At the CAM-B3LYP level, C4N6 (space group Cmce, orthorhombic) (at 2 GPa) shows a calculated direct band gap of 6.204 eV. At the DFT (r2SCAN) level, Ca5Ge3O11 (space group P-1, triclinic) (at 300 K) shows a phonon thermal conductivity along the a axis of 2.2 W m⁻¹ K⁻¹, a lattice contribution to the b-axis thermal conductivity of 2.2 W m⁻¹ K⁻¹ and a c-axis phonon thermal conductivity kph of 1.5 W m⁻¹ K⁻¹. According to r2SCAN+rVV10 shifted to the HSE06 gap, AsCdRb (space group P6_3/mmc, hexagonal) has a long-wavelength refractive index of 3.28, an optical dielectric constant of 10.8, an index of refraction n for 589 nm light of 2.84, a long-wavelength Δn of 1.447, an optical anisotropy Δn (589 nm) of 0.540 and a direct absorption edge (α = 1 μm⁻¹) of 0.49 eV. At the r2SCAN+rVV10 level, InTe2Y (space group R-3m, rhombohedral) shows a minimum yttrium–tellurium bond distance d_min of 3.09 angstrom and a minimum indium–tellurium bond distance d_min of 3.37 angstrom. At the DFT (r2SCAN) level, Ta3B2 (space group P4/mbm) (at 300 K) (remark: metallic, and in good metals electrons carry most of the heat; the lattice part leaves out scattering by electrons, so may be too high) shows a carrier thermal conductivity at 300 K according to the Wiedemann–Franz law of 79 W m⁻¹ K⁻¹, a phononic part of the thermal conductivity of 170 W m⁻¹ K⁻¹, a κ_lat without phonon-isotope scattering of 170 W m⁻¹ K⁻¹, a lattice thermal conductivity including grain-boundary scattering (100 nm grains) of 41 W m⁻¹ K⁻¹, a thermal diffusivity α (lattice only) of 65 mm²/s, a CV of 2.65 MJ/(m³ K) and a heat-capacity-weighted relative anharmonic linewidth (% of phonon frequency) of 0.095. At the HSEsol level, the (010) surface plane of Sb6Y5Zr (space group C2/m, monoclinic) (6.4 Å film) shows a density of electronic states g(E) within roughly 0.2 eV on either side of the Fermi level of 0.484 states/eV per atom. At the DFT (r2SCAN) level, Al6MgO10 (space group Cm, monoclinic) shows a B/G of 1.86, a longitudinal speed of sound of 9.85 km s⁻¹, a vt of 5.51 km s⁻¹, an average sound velocity of 6.14 km s⁻¹, a θD of 868 K and a minimum lattice contribution to the thermal conductivity of 2.6 W m⁻¹ K⁻¹. At the DFT (r2SCAN) level, LaMg2MnN4 (space group Pmn2_1, orthorhombic) shows a mean combined spin moment of each Mn atom and the polarization it induces of 2 μB. At the DFT (r2SCAN) level, Co4PtZr5 (space group P4/mmm, tetragonal) shows a density of states at the Fermi energy including spin-orbit interaction of 0.73 per eV per atom and a cohesive energy with SOC of 5.61 eV/atom. At the r2SCAN with HSE06 band edges level, Mn replacing Ta (MnTa) in B-tantala shows a trap level Et − Ev (+/0) of 0.82 eV, a donor ionization energy (+/0) of 3.87 eV, an acceptor ionization energy (0/-) of 1.22 eV, a trap depth Ec − Et (0/-) of 3.47 eV, a trap level Et − Ev (-/2-) of 2.90 eV and a trap depth Ec − Et (-/2-) of 1.79 eV. At the r2SCAN+SOC level, holes in Ca3VN3 (space group Cmcm) (remark: The undoped crystal's own electrons and holes change the coefficient by 10 μV/K or more up to 10¹⁹ per cm³ at 900 K, and the second set's often at heavier doping and lower temperature too. Those values hang on the gap, and on giving electrons and holes the same relaxation time. r2SCAN usually makes a gap too narrow. HSE06 gives these bands a gap of 1.89 eV) shows a Seebeck coefficient α for a doping density of 1e+18/cm³ at 300 K of 747 uV/K, a Seebeck coefficient α for a doping density of 1e+19/cm³ at 300 K of 549 uV/K, a Seebeck coefficient α for a doping density of 1e+20/cm³ at 300 K of 350 uV/K and a Seebeck coefficient α for a doping density of 1e+21/cm³ at 300 K of 141 uV/K. At the DFT (r2SCAN) level, C4TaTi3 (space group Cmmm, orthorhombic) shows an unscreened Drude ħω_p of 5.33 eV, a lowest-energy plasmon of 23.22 eV, a solar absorptance at zero transmittance of 52 %, a T_lum (film thickness 10 nm) of 28 %, a bandwidth of hyperbolic dispersion of 0.00 eV and an avg. Im ε_inter for λ from 800 to 2500 nm of 7.3.